La2Pt2I [P63/mmc]
functional: r2SCAN+rVV10
cell volume V: 295.6 Å³
number of formula units Z: 2

In3P2 [Cmc21]
functional: r2SCAN+rVV10
cell volume V (Z = 32): 4136 Å³

AgHg₂TaF₆ [P3̄1m, No. 162]
functional: r2SCAN+rVV10
cell volume V (Z = 1): 157.2 Å³

Ti₂CGe [R3m, No. 160]
functional: DFT (r2SCAN)
cell volume V (hexagonal axes): 160.1 Å³
number of formula units Z: 3
volume per atom: 13.34 Å³

Pd₁₃Ni₂ [P1̄, No. 2]
functional: DFT (PBEsol)
cell volume V (Z = 1): 211.6 Å³
volume per atom: 14.11 Å³

lutetium sesquiselenide [R3̄m, No. 166]
functional: r2SCAN+D4
cell volume V (hexagonal axes, Z = 3): 405.6 Å³
volume per atom: 27.04 Å³

ordered Pt₃Al₀.₅In₀.₅ [Fm3̄m, No. 225]
functional: r2SCAN+D3(BJ)
cell volume V: 487.8 Å³
number of atoms in the cell: 32

TiTaSi [Ima2, No. 46]
functional: DFT (PBEsol)
cell volume V (12 atoms): 184.9 Å³
volume per atom: 15.41 Å³

YRh₂GeP [I4mm, No. 107]
functional: DFT (PBEsol)
cell volume V: 161.7 Å³
number of atoms in the cell: 10
volume per atom: 16.17 Å³

aluminium monoxycarbide [Pna2₁, No. 33]
functional: DFT (r2SCAN)
cell volume V (Z = 4): 177.9 Å³

TlPt₂S₃ [P3̄m1, No. 164]
functional: r2SCAN+rVV10
cell volume V: 256.1 Å³
number of atoms in the cell: 12

BaHfP₂O₈ [C2/m, No. 12]
functional: DFT (PBEsol)
cell volume V: 355.1 Å³
number of atoms in the cell: 24
volume per atom: 14.80 Å³

Sc₃AsSe₃Te₃ [R3m, No. 160]
functional: r2SCAN+D3(BJ)
cell volume V (hexagonal axes): 792.0 Å³
number of formula units Z: 3

colquiriite-type LiCaVF₆ [P3̄1c, No. 163]
functional: LDA+U
cell volume V: 211.8 Å³
number of formula units Z: 2

MgTaVPt3Ge3 [Cm]
functional: DFT (r2SCAN)
cell volume V: 319.0 Å³
number of formula units Z: 2

CdSbSnCl [Pmmn, No. 59]
functional: PET-OMAD-S (machine-learned potential)
cell volume V (Z = 2): 207.8 Å³